Calculated properties

[DFT (r2SCAN)] hexagonal PdGaO2 (space group P63/mmc, #194): elastic constant C11 = 289 GPa, elastic constant C12 = 114 GPa, elastic constant C13 = 98.2 GPa, elastic constant C33 = 578 GPa, elastic constant C44 = 44.2 GPa
[HSE06 + spin-orbit coupling] InP/In0.625Ga0.375As0.6875P0.3125 on InP(001): conduction-band edge of In0.625Ga0.375As0.6875P0.3125 above that of InP = -0.232 eV, valence-band edge of InP above that of In0.625Ga0.375As0.6875P0.3125 = -0.343 eV, calculated energy gap of InP = 1.384 eV, calculated energy gap of In0.625Ga0.375As0.6875P0.3125 = 0.810 eV
[r2SCAN+rVV10] Cu2ZnGeTe3.75S0.25 (space group I-4, #82), disordered solid solution: mean separation between nearest-neighbor copper and tellurium atoms = 2.55 Å, mean separation between nearest-neighbor copper and sulfur atoms = 2.29 Å, mean separation between nearest-neighbor zinc and tellurium atoms = 2.62 Å, mean separation between nearest-neighbor zinc and sulfur atoms = 2.36 Å, mean separation between nearest-neighbor germanium and tellurium atoms = 2.63 Å, mean separation between nearest-neighbor germanium and sulfur atoms = 2.34 Å
[r2SCAN+rVV10] cubic ordered ZnTe0.25S0.75 (space group P-43m, #215), (210) slab: surface formation energy = 0.85 J m⁻²
[DFT (r2SCAN)] tetragonal Cu2InBS4 (space group I-42m, #121): average volume per atom = 17.3 Å^3/atom
[DFT (r2SCAN)] CuNiFe2Cr8S16 (space group R3m): heat of formation = -0.93 eV atom⁻¹
[hybrid DFT (HSE06)] tetragonal La2SbTe (space group P4/mmm, #123) (remark: doubtful: it includes the strain energy of another functional's geometry): heat of formation = -1.71 eV atom⁻¹
[hybrid DFT (HSE06)] tetragonal PtPd2Al (space group I4/mcm, #140), (101) slab, film thickness 8.9 Å: average DOS within approximately ±0.2 eV of the Fermi level = 0.389 states/eV per atom
[PBE0] bixbyite yttria, Hf_Y–O_i complex: (2+/+) double donor level above the valence band = 0.79 eV, (+/−) transition level above the valence band = 2.23 eV, (−/2−) double acceptor level above the valence band = 5.98 eV
[HSE06+BSE] reidite (zirconium silicate), biaxially strained by +1.5% in the (110) plane, cell otherwise fixed: lowest direct exciton binding energy = 0.792 eV, lowest bright exciton energy = 5.220 eV, n at 589 nm including e–h interaction = 2.122 [lab value: unstrained ZrSiO4 (zircon, I41/amd): refractive index = 1.92 (at 589 nm, 293 K)]
[r2SCAN+rVV10] HfZr4C5 (space group C2/m), neutral Zr vacancy (site 2 of 2), 30-atom cell: average DOS within approximately ±0.4 eV of the Fermi level = 0.317 states/eV per atom
[DFT (r2SCAN)] tetragonal MnRh4CuAl2 (space group P4/mmm, #123): electric field gradient V_zz at Cu = 0.24 ×10²¹ V/m², Cu quadrupolar asymmetry parameter η_Q = 0.55, Cu quadrupolar coupling constant C_Q (absolute value) = 1.29 MHz, highest nuclear quadrupole resonance frequency of copper = 0.675 MHz
[r2SCAN+rVV10] rhombohedral Ba3LuCrS6 (space group R-3c, #167): Néel point = 14 K, MFA critical temperature T_c = 28 K, Weiss temperature θ_W = -28 K, total magnon bandwidth W_mag = 4.8 meV, maximum magnon velocity = 4.4 km s⁻¹, lowest magnon propagation speed = 1.5 km s⁻¹
[r2SCAN shifted to the HSE06 gap] monoclinic NaBaMoN3 (space group C2/c, #15): RI at 589 nm (vibration direction 12° from a) = 2.88, refractive index n_b at 589 nm = 2.89, n at 589 nm along the indicatrix axis 22° from the crystallographic c axis = 4.26
[DFT (r2SCAN)] triclinic Ba4Ti11O26 (space group P1, #1) (remark: signs depend on the cell's orientation): piezoelectric coefficient e31 = -0.12 C m⁻², piezoelectric coefficient e32 = -0.59 C m⁻², piezoelectric coefficient e33 = -0.87 C m⁻², piezoelectric coefficient e34 = -0.23 C m⁻², piezoelectric coefficient e35 = 0.01 C m⁻², piezoelectric coefficient e36 = 0.06 C m⁻²
[DFT (r2SCAN)] trigonal Zn2N (space group P-3, #147): heat of formation = 0.06 eV atom⁻¹